At the HSE06 level, lithium at the magnesium position (LiMg) in Rb₂Mg₅As₄ in Cmcm (multiplicity 4, Wyckoff letter c, fractional position 0, 0.01, 0.25) (remark: further charges may be stable) shows a transition level above valence band (0/-1) of 0.33 eV and a transition level below conduction band (0/-1) of 1.77 eV.
At the r2SCAN level, La2Pd2O5 in P42/m shows a bulk over shear modulus of 2.53, a longitudinal sound speed of 5.42 km/s, a transverse sound speed of 2.76 km/s, a mean sound speed of 3.09 km/s, a Debye temperature of 381 K and a minimum lattice thermal conductivity of 1.0 W/(m K).
According to r2SCAN, AgRhMo₂O₈ in P3̄m1 has a field gradient Vzz (Ag) of -6.42 ×10²¹ V/m², a field gradient's asymmetry (Ag) of 0.00, a field gradient Vzz (Rh) of -0.66 ×10²¹ V/m², a field gradient's asymmetry (Rh) of 0.00, a field gradient Vzz (Mo) of 1.22 ×10²¹ V/m² and a field gradient's asymmetry (Mo) of 0.00.
At the HISS level, SnCdZnO₃ in P3̄m1 shows a calculated smallest direct gap of 2.412 eV, a shear modulus (Hill average) of 31.97 GPa, a Young's modulus (Hill average) of 89.43 GPa, an elastic constant C11 of 173.6 GPa, an elastic constant C12 of 136.5 GPa and an elastic constant C13 of 113.5 GPa.
At the r2SCAN level, LaMgIrIn₃ in Pmma shows a mean interband ε2 from 800 to 2500 nm of 22.
According to r2SCAN, Ca₃PdPt₂ in Cmmm has a shear modulus of 25.3 GPa, a Young's modulus of 68.0 GPa, a Poisson ratio of 0.34, a density of 8.12 g/cm³, a hydrostatic bulk modulus of 72.8 GPa and a universal anisotropy index of 0.78.
According to r²SCAN+rVV10 shifted to the HSE06 gap, C7H8N2O8 in P-1 has a refractive index at long wavelengths of 1.71, an electronic permittivity of 2.94, a refractive index at 589 nm of 1.75, a birefringence at long wavelengths of 0.349, a birefringence at 589 nm of 0.391 and a Abbe number of 26.
According to r²SCAN+U, Ba2V2O5 in P4/mmm has a field gradient Vzz (V) of -2.68 ×10²¹ V/m², a field gradient's asymmetry (V) of 0.00, a quadrupole coupling size (V) of 3.37 MHz and a highest NQR line (V) of 0.722 MHz.
According to PBEsol+D3, a (010)-oriented ordered Mg₀.₄Cd₀.₄Zn₀.₂S surface in Cm (6.0 Å thin film) has a surface electron affinity of 3.30 eV.
At the r2SCAN level, CrRh₃Ga₂ in Cmmm shows a resistivity times mean free path along worst axis of 24.2 ×10⁻¹⁶ Ω m².
According to r²SCAN+U, Na₂ScCrF₈ in Cmmm has a calculated band gap of 3.60 eV.
According to r2SCAN, ZrTaMn₃Ni in R3m has a density of 9.09 g/cm³, an energy above competing phases of 61 meV/atom, a cohesive energy of 4.82 eV/atom and a states at Fermi level of 0.52 per eV per atom.
According to r²SCAN+rVV10, Tl3IBr2 in Immm has an electron mass (along a) of 0.33 m_e, an electron mass (along c) of 0.33 m_e and an electron mass (along b) of 0.35 m_e.
According to r2SCAN, a (110)-oriented TiV₂Ru₂ surface in I4/mmm has a work function of 4.52 eV.
According to r²SCAN shifted to the HSE06 gap+SOC, Mg₂TaNi₃Bi₃ in Cc has a calculated onset above band gap of 0.17 eV, an onset of direct absorption at 10 per μm of 0.78 eV, a direct absorption at 589 nm of 45 per μm and an efficiency of an ideal solar cell 0.5 μm thick by direct absorption of 9.6 %.
At the HSE06 level, Be8Hf9Te8 in P-3m1 shows a calculated band gap of 0.00 eV.
At the HSE06 level, K₂PdAs₂ in Cmcm shows a calculated least direct gap of 1.60 eV.
According to r2SCAN, CuRh₂Pt in I4/mmm has a density of 14.16 g/cm³, a mean distance to the nearest neighbour of 2.678 Å, a lattice constant a of 3.797 Å, a lattice constant c of 7.555 Å and a mean distance from the Cu site to its 12 nearest neighbours of 2.680 Å.
At the PBEsol level, BaNiPb₂ in Cmcm (under uniaxial strain of +1% in the [100] direction) shows a density of states within about 0.2 eV of the Fermi level of 0.684 states/eV per atom, an energy relative to the unstrained cell of 0.470 meV/atom and a uniaxial stress, positive in tension of 0.536 GPa.
At the r²SCAN+rVV10 level, NaBa₃NbS₆ in R3̄c shows an electron density of states mass of 1.9 m_e, an effective density of conduction states at 300 K of 6.5e+19 per cm³, a distance to the next conduction band of 0.00 eV, a hole mass of 2.4 m_e, a hole density of states mass of 5.9 m_e and an effective density of valence states at 300 K of 3.6e+20 per cm³.
According to r²SCAN+U, scheelite ErCrO₄ has an elastic constant (C16) of 30.8 GPa.
At the PET-OMat-S (machine-learned potential) level, thallium bismuth telluride (TlBiTe₂) in R3m shows a lowest optical phonon at the zone centre (negative if imaginary) of 30.35 cm⁻¹.
At the r²SCAN+rVV10 level, wolframite-type scandium niobate shows a bulk modulus of 180 GPa.
At the r²SCAN with HSE06 band edges level, the hydrogen interstitial (Hᵢ) in antifluorite sodium sulphide (optimal growth conditions for forming the defect) shows a formation energy with Fermi level in mid gap of 1.48 eV.
At the r²SCAN+U+rVV10 level, AuTiF₆ in C2/m (remark: elastically unstable) shows an elastic constant (C46) of -27.6 GPa.
At the r²SCAN+SOC level, p-type transport in CdBe₂Se₃ in Fdd2 shows a Seebeck coefficient at 600 K (doping 1e+18 per cm³) of 600 μV/K, a Seebeck coefficient at 600 K (doping 1e+19 per cm³) of 404 μV/K, a Seebeck coefficient at 600 K (doping 1e+20 per cm³) of 222 μV/K and a Seebeck coefficient at 600 K (doping 1e+21 per cm³) of 80 μV/K.
According to r²SCAN+U+rVV10, TiGeO₃ in I4/m has a mean electron mass of 1.00 electron masses.
At the r2SCAN level, LaBiO₃ in R3c shows a bulk modulus of 45 GPa.
At the r²SCAN+rVV10 level, Cmcm CrB(010) on P63/mmc MoSe2(0001) (remark: this method failed a lab check: work of separation) shows a work of separation of 1.75 J/m².
According to r2SCAN, SrGeN in P4/nmm has a quadrupole coupling size (Ge) of 92.0 MHz, a highest NQR line (Ge) of 15.3 MHz, a field gradient Vzz (N) of 3.39 ×10²¹ V/m², a field gradient's asymmetry (N) of 0.00, a quadrupole coupling size (N) of 1.68 MHz and a highest NQR line (N) of 1.26 MHz.
According to PBEsol+DMFT, MoSi2-type Ti₂Zn has a largest lasting moment of a d shell in the paramagnet of 0.136 μB, a largest instantaneous moment of a d shell of 1.697 μB and a mass enhancement of the quasiparticles of 1.187.
According to r²SCAN+U, a neutral vacancy on the nickel sublattice (VNi) in wolframite-type nickel molybdate in P2/c (Ni-rich regime) has a change of net moment of 0.0 μB.